crystal & space group & theory & calculated E$_g$ [eV] \\
\hline
C$_{18}$H$_{12}$F$_3$NO$_3$ & P$\bar{1}$ & r2SCAN+rVV10 & 2.87 \\
Rb$_2$Na$_2$Mg$_3$ZnAs$_4$ & Fmm2 & PBE0-1/3 & 2.31 \\
AgYTe$_2$ & R3m & r2SCAN+D3(BJ) & 0.84 \\
Ba$_2$BiSbO$_6$ & Cm & HSE06 hybrid DFT & 1.29 \\